Task: estimate the PBEsol result for Ba2SrMgS4 [Cmmm, orthorhombic].
Answer: frequency of the lowest Γ-point optical mode (negative values denote imaginary frequencies) -107.5 cm⁻¹, average ε∞ 5.283 and zero-frequency electronic refractive index (directional average) 2.298

Q: What does PBEsol give for MgPbF6 [R-3, rhombohedral]?
A: The frequency of the lowest Γ-point optical mode (negative values denote imaginary frequencies) is 104.4 cm⁻¹, the average ε∞ is 2.405, the zero-frequency electronic refractive index (directional average) is 1.551 and the birefringence (ne − no) is 0.010.

Q: What does HSE12 give for VAuAl [P63/mmc, hexagonal] (remark: not the ground state)?
A: The frequency of the lowest Γ-point optical mode (negative values denote imaginary frequencies) is 77.08 cm⁻¹.

Task: estimate the HSE06 result for ZrWAg [P4/nmm, tetragonal].
Answer: frequency of the lowest Γ-point optical mode (negative values denote imaginary frequencies) 88.62 cm⁻¹

Q: What does r2SCAN give for Ta2CrMn2Re [C2/m, monoclinic] (remark: doubtful)?
A: The frequency of the lowest Γ-point optical mode (negative values denote imaginary frequencies) is 113.3 cm⁻¹.

Q: What does PET-OMat-S (machine-learned potential) give for AlScO3 [P21/m, monoclinic]?
A: The frequency of the lowest Γ-point optical mode (negative values denote imaginary frequencies) is 164.7 cm⁻¹, the isotropic average of the lattice thermal conductivity tensor at 300 K is 5.704 W/m·K and the orientation-averaged phonon thermal conductivity at 300 K for isotopically pure material is 5.705 W/m·K.

Task: estimate the PBEsol result for BiGaF6 [R-3] (+1% biaxial strain in the (11-20) plane).
Answer: frequency of the lowest Γ-point optical mode (negative values denote imaginary frequencies) 94.59 cm⁻¹

Q: What does PBEsol give for ZnAl2SeTe3 [P1, triclinic]?
A: The frequency of the lowest Γ-point optical mode (negative values denote imaginary frequencies) is 62.13 cm⁻¹.

Q: What does PET-MAD-S 1.6 (machine-learned potential) give for Ti6SiAs [Pm-3, cubic]?
A: The frequency of the lowest Γ-point optical mode (negative values denote imaginary frequencies) is 146.4 cm⁻¹.

Task: estimate the r2SCAN result for Ba2Au2Sn [Immm, orthorhombic] (+3% biaxial (100) strain at constant perpendicular cell length).
Answer: frequency of the lowest Γ-point optical mode (negative values denote imaginary frequencies) 44.11 cm⁻¹

Q: What does r2SCAN give for LaInSb2Te6 [Imm2, orthorhombic]?
A: The frequency of the lowest Γ-point optical mode (negative values denote imaginary frequencies) is -64.77 cm⁻¹.

Task: estimate the PET-OMat-S (machine-learned potential) result for Cu2HgGeS2Te2 [Fmm2] (+0.8% biaxial strain in the (010) plane).
Answer: frequency of the lowest Γ-point optical mode (negative values denote imaginary frequencies) 21.02 cm⁻¹

Task: estimate the MACE-MPA-0+D3(BJ) (machine-learned potential) result for CdZn4S2Te3 [R3m, rhombohedral].
Answer: frequency of the lowest Γ-point optical mode (negative values denote imaginary frequencies) 25.17 cm⁻¹

Task: estimate the vdW-DF2 result for lonsdaleite-type Sn ((0001)-plane biaxial strain: -1%).
Answer: frequency of the lowest Γ-point optical mode (negative values denote imaginary frequencies) 27.05 cm⁻¹

Task: estimate the PET-MAD-S 1.6 (machine-learned potential) result for Sc5Au [C2/m, monoclinic].
Answer: frequency of the lowest Γ-point optical mode (negative values denote imaginary frequencies) 62.77 cm⁻¹

When unstrained BeO (P63mc) is measured, the refractive index is 1.679 (extrapolated to infinite wavelength). When unstrained BeO (wurtzite, P63mc) is measured, the electronic permittivity is 2.95.
Q: What does LDA give for BeO [P42/mnm] (+4.5% uniaxial strain along [100], other dimensions held)?
A: The frequency of the lowest Γ-point optical mode (negative values denote imaginary frequencies) is 197.6 cm⁻¹, the average ε∞ is 3.027 and the zero-frequency electronic refractive index (directional average) is 1.740.

Task: estimate the r2SCAN+D3(BJ) result for TiBr2 [R3m, rhombohedral].
Answer: frequency of the lowest Γ-point optical mode (negative values denote imaginary frequencies) 123.5 cm⁻¹

Q: What does r2SCAN give for PbCdSn2S4 [C2/m, monoclinic]?
A: The frequency of the lowest Γ-point optical mode (negative values denote imaginary frequencies) is -36.61 cm⁻¹.

Task: estimate the PET-OMat-S (machine-learned potential) result for Ta5Nb3 [Im-3m, cubic].
Answer: frequency of the lowest Γ-point optical mode (negative values denote imaginary frequencies) 89.15 cm⁻¹

Task: estimate the PBEsol result for Ti2GaGe3 [Amm2, orthorhombic] (+2.4% biaxial (001) strain at constant perpendicular cell length).
Answer: frequency of the lowest Γ-point optical mode (negative values denote imaginary frequencies) 94.33 cm⁻¹

Q: What does r2SCAN give for Fe3CoB2 [Fmm2, orthorhombic]?
A: The frequency of the lowest Γ-point optical mode (negative values denote imaginary frequencies) is 87.74 cm⁻¹.

Task: estimate the r2SCAN result for Cs2K2Mg4SbAs3 [I4mm, tetragonal] ((001)-plane biaxial strain: -0.75%).
Answer: frequency of the lowest Γ-point optical mode (negative values denote imaginary frequencies) 49.98 cm⁻¹

Task: estimate the r2SCAN result for V4GaGe [P4/mmm, tetragonal] ((001)-plane biaxial strain: +1%).
Answer: frequency of the lowest Γ-point optical mode (negative values denote imaginary frequencies) 131.4 cm⁻¹

Q: What does PET-OMat-S (machine-learned potential) give for CoAuBi3 [P21/m, monoclinic] (+2% biaxial (001) strain at constant perpendicular cell length)?
A: The frequency of the lowest Γ-point optical mode (negative values denote imaginary frequencies) is 26.05 cm⁻¹.